Calculated properties

MgMoN2 (P63/mmc), +3% biaxial strain in the (0001) plane, other dimensions held; optB88-vdW; strain energy per atom: 35.17 meV/atom; average in-plane stress (tensile positive): 17.65 GPa
thortveitite-type In2Ge2O7, under biaxial strain of +1.5% in the (001) plane, other dimensions fixed; vdW-DF; strain energy per atom: 4.771 meV/atom; average in-plane stress (tensile positive): 3.516 GPa
Ti2W2Co2NiPt (#65), (001) in-plane biaxial strain of +0.5%; SevenNet-0 (machine-learned potential); strain energy per atom: 0.639 meV/atom; average in-plane stress (tensile positive): 1.463 GPa
Al4CO4 (#36), under biaxial strain of +2% in the (001) plane, other dimensions fixed; DFT-PBEsol (remark: doubtful: two programs disagree under PBEsol); strain energy per atom: 9.187 meV/atom
PbO (#87), +1.2% shear, axes [100] and [001]; rVV10; strain energy per atom: 0.060 meV/atom; stress in shear: 0.069 GPa
BaAg2Br8 (#97), +1% uniaxial strain parallel to [110]; DFT-PBEsol; strain energy per atom: 0.227 meV/atom; σ (uniaxial, tension positive): 0.233 GPa
anti-ReO3 Cu3N, +1.8% shear, axes [001] and [110]; PBEsol+U; strain energy per atom: 0.237 meV/atom; stress in shear: 0.305 GPa
InAl3S4 (P63mc), +1% biaxial strain in the (0001) plane; r2SCAN+D3(BJ); strain energy per atom: 1.830 meV/atom; average in-plane stress (tensile positive): 1.319 GPa
Ti2HfVN4 (#160), (0001) in-plane biaxial strain of -3%; MACE-MPA-0 (machine-learned potential); strain energy per atom: 22.05 meV/atom; average in-plane stress (tensile positive): -12.00 GPa
double perovskite Sr2AlTaO6 (#225), -2.4% uniaxial strain parallel to [001]; BEEF-vdW; strain energy per atom: 5.531 meV/atom; σ (uniaxial, tension positive): -6.110 GPa
TiNBr (#166), -2% uniaxial strain parallel to [11-20]; rVV10; strain energy per atom: 2.716 meV/atom; σ (uniaxial, tension positive): -2.660 GPa
Sr4AuZn3 (#25), under biaxial strain of -3% in the (001) plane, other dimensions fixed; vdW-DF-C09 (remark: doubtful); strain energy per atom: 15.49 meV/atom